LiNb3O8 (Cm), Mg substituting for Li, 1 in 4 by r²SCAN → substitution energy -1.10 eV
ZrTi3V8 (P3m1), Hf substituting for V (site 1 of 4), 1 in 24 by HSE → substitution energy 1.14 eV
K5HBr4 (I4/mmm), cesium-for-potassium substitution (next to 6 Br), 1 in 15 by GGA-PBEsol (remark: doubtful: it relaxed to a cell whose proportions differ from the given one's by over 8%) → substitution energy 0.16 eV
Cs2TaClBr5 (I4mm), iodine-for-chlorine substitution, 1 in 4 by r2SCAN+D3(BJ)-ATM → substitution energy 1.02 eV
NiAg2Cu5 (Pmmm), zinc-for-copper substitution (next to 2 Ag and 10 Cu), 1 in 20 by HSE → substitution energy -0.35 eV
GaBNP (Pmc21), germanium-for-boron substitution, 1 in 8 by AM05 (remark: doubtful: it includes the strain energy of another functional's geometry) → substitution energy 1.89 eV
In4Ga4As3Sb5 (Pmm2), tin-for-antimony substitution (site 2 of 5), 1 in 10 by PET-OMat-S (machine-learned potential) → substitution energy 0.48 eV
hexagonal YInO3 (P63cm), germanium-for-oxygen substitution (site 3 of 4), 1 in 18 by r²SCAN → substitution energy 8.97 eV
AgCu2PS4 (Pmn21), lead-for-silver substitution, 1 in 4 by vdW-DF3-opt1 (remark: doubtful: it includes the strain energy of another functional's geometry) → substitution energy 0.81 eV
SrTiSn3 (P63/mmc), niobium-for-titanium substitution, 1 in 6 by GGA-PBEsol → substitution energy 0.42 eV
In4Ga3Sb7 (I-4m2), germanium-for-gallium substitution (site 2 of 2), 1 in 6 by r²SCAN → substitution energy 1.15 eV
Pb7STe6 (C2/m), sodium-for-lead substitution (site 4 of 4), 1 in 21 by LAK (remark: doubtful: it includes the strain energy of another functional's geometry) → substitution energy -0.22 eV
MgB4 (Pnma), lutetium-for-magnesium substitution, 1 in 8 by optB88-vdW (remark: doubtful: it includes the strain energy of another functional's geometry) → substitution energy -0.64 eV
Ag3SF2 (C2/m), bromine-for-sulfur substitution, 1 in 5 by r²SCAN (remark: doubtful: it includes the strain energy of another functional's geometry) → substitution energy -0.46 eV
Sc6Ru5Sn (C2/m), lutetium-for-scandium substitution (9-fold site), 1 in 12 by GGA-PBEsol → substitution energy 0.42 eV
NaMg2AlS4 (I-42m), silicon-for-aluminum substitution, 1 in 8 by r²SCAN → substitution energy 3.57 eV
HfPtSi (Pnma), Zn substituting for Pt, 1 in 8 by HSE → substitution energy 2.65 eV
Cr3C2 (Cmcm), Sb substituting for Cr (site 1 of 2), 1 in 18 by HSE → substitution energy 5.46 eV
MoO3 (Pnna), nitrogen-for-oxygen substitution (next to 2 Mo), 1 in 24 by GGA-PBEsol → substitution energy 4.75 eV
beta-ZrMo2O8, tungsten-for-molybdenum substitution, 1 in 8 by HSE (remark: doubtful: the cell isn't fully relaxed) → substitution energy -0.73 eV
MgC2 (P42/mnm), Ru substituting for Mg, 1 in 16 by r²SCAN → substitution energy 2.30 eV
beta-GaTe, niobium-for-gallium substitution, 1 in 16 by r²SCAN (remark: doubtful: it includes the strain energy of another functional's geometry) → substitution energy 2.54 eV
V2Mn3CoSi2 (R3m), nickel-for-cobalt substitution, 1 in 4 by r²SCAN → substitution energy 0.48 eV
Bi2O2Se (I4/mmm), indium-for-bismuth substitution, 1 in 10 by GGA-PBEsol → substitution energy 0.02 eV